Simulation summary

The neutral point defect As<sub>In</sub> (site 3 of 4) in orthorhombic In<sub>4</sub>Al<sub>2</sub>P<sub>3</sub>As<sub>3</sub> in Pmm2 (24-atom simulation cell) was studied in PBE0, where its calculated largest E<sub>g</sub> near the Fermi energy equals 1.275 eV and its calculated energy of the lowest unoccupied state relative to the highest occupied state equals 1.275 eV. Within r2SCAN with HSE06 band edges, Eu on Sb's site in orthorhombic Sb2O3 in Pccn (remark: further charges may be stable) is found to have a PL band width W(300 K) for electron capture by the 0 state of 0.46 eV. Within r2SCAN+rVV10, monoclinic Ga<sub>3</sub>AsSe<sub>3</sub> in Cm is found to have an elastic constant C<sub>44</sub> of 34.8 GPa, an elastic constant C<sub>55</sub> of 24.8 GPa, an elastic constant C<sub>66</sub> of 19.0 GPa, an elastic constant C<sub>15</sub> of -1.7 GPa, an elastic constant C<sub>25</sub> of 4.7 GPa and an elastic constant C<sub>35</sub> of -12.4 GPa. monoclinic K<sub>3</sub>Ce<sub>2</sub>NpSe<sub>6</sub> in C2/m was studied in r2SCAN+rVV10, where its site-resolved magnetic moment (Ce) equals 1.03 μB and its site-resolved magnetic moment (Np) equals 3.71 μB. triclinic Bi<sub>11</sub>Co<sub>2</sub>O<sub>20</sub> in P1 was studied in r2SCAN+U shifted to the HSE06 gap, where its n (λ = 589 nm, E at 62° to c) equals 2.46, its n(589 nm) at 33° from the b axis equals 2.54 and its refractive index for 589 nm light polarised at an angle of 19° to the a-axis equals 2.64. Within r2SCAN+rVV10, KSmS<sub>2</sub> (10-14) (R-3m) on a Ge (110) (Fd-3m) substrate is found to have a work of separation of 0.585 J/m^2, a shortest interfacial contact distance of 2.45 Å and an interface dipole Δ of -1.52 eV. Within r2SCAN+rVV10, monoclinic Ge(BF<sub>4</sub>)<sub>2</sub> in C2/m is found to have a c-axis hole effective mass of 1.4 mₑ and a m<sub>h</sub>* along b of 4.2 mₑ. triclinic ZnGa<sub>2</sub>Se<sub>3</sub>S in P1 (at T = 600 K) was studied in r2SCAN, where its 50% quantile of the κ<sub>L</sub>-weighted phonon frequency distribution equals 42 cm⁻¹ and its 90% quantile of the κ<sub>L</sub>-weighted phonon frequency distribution equals 72 cm⁻¹. tetragonal CaMg<sub>30</sub>TiO<sub>32</sub> in P4/mmm was studied in r2SCAN+U, where its magnetic moment per atom equals 0.03 Bohr magnetons per atom. As2TeS2 in Pnn2 was studied in r2SCAN+rVV10, where its bulk modulus B equals 19 GPa. orthorhombic HfZr<sub>2</sub>N<sub>4</sub> in Cmcm was studied in r2SCAN, where its volume per atom equals 12.2 Å³/atom. Within GW (G0W0 from PBEsol), cubic ordered Zr<sub>0.75</sub>Ti<sub>0.25</sub>O<sub>2</sub> in P-43m (at 5 gigapascals) is found to have a calculated minimum direct energy gap of 5.456 eV. An ultrathin sheet of monoclinic Sr<sub>2</sub>SnI<sub>6</sub> in C2/m (1-layer slab) was studied in HSE06+D3, where its cleavage energy E<sub>cl</sub> equals 0.10 J/m^2. Within r2SCAN+rVV10, ScTe4 in P4/mcc is found to have a Sc 3d projected DOS at the Fermi level (states/eV per Sc atom) of 0.32, a Te 5s projected DOS at the Fermi level (states/eV per Te atom) of 0.015 and a Te 5p projected DOS at the Fermi level (states/eV per Te atom) of 0.34. Within r2SCAN, orthorhombic Nb<sub>2</sub>Cu in Fmmm is found to have a volume per atom of 15.9 Å³/atom. Mg3HfNi4 in P4/mmm was studied in GAM, where its calculated energy gap equals 0.00 eV. Within r2SCAN+D3(BJ), trigonal TiNbSe<sub>4</sub> in P-3m1 is found to have a volume per atom of 21.8 Å³/atom. Interstitial H in Cu2MoO4 in Fddd (in the growth that favours it most) was studied in r2SCAN with HSE06 band edges, where its E<sub>form</sub> (E<sub>F</sub> at midgap) equals 1.39 eV. orthorhombic CaNH in Pnma was studied in r2SCAN, where its hole effective mass along the a axis equals 0.30 mₑ, its m<sub>h</sub>* along b equals 1.4 mₑ and its c-axis hole effective mass equals 3.5 mₑ. rhombohedral NiTeF<sub>2</sub> in R-3m was studied in r2SCAN+U+rVV10, where its density of states at the Fermi energy equals 0.23 per eV per atom. Within r2SCAN, Hg2VO3 in C2/m is found to have a calculated energy gap of 0.88 eV. tetragonal Hf<sub>3</sub>Au<sub>4</sub>Sn<sub>4</sub> in I-42m was studied in r2SCAN, where its formation enthalpy equals -0.43 eV atom⁻¹. Experimentally, CuAlS2 (I-42d) has a refractive index of 2.4 (chalcopyrite). chalcopyrite CuAlS<sub>2</sub> in I-42d was studied in HSE06, where its photon energy at which the absorption coefficient reaches 10 μm⁻¹ equals 4.345 eV, its R at 589 nm equals 16.68 %, its real part of the complex refractive index at 589 nm equals 2.381, its Im(ñ) at 589 nm equals 0.000, its real part of the complex refractive index at 193 nm equals 2.418 and its Im(ñ) at 193 nm equals 1.130. monoclinic FePtInO<sub>5</sub> in P2<sub>1</sub> was studied in r2SCAN+U, where its magnetic moment per atom equals 0.00 Bohr magnetons per atom.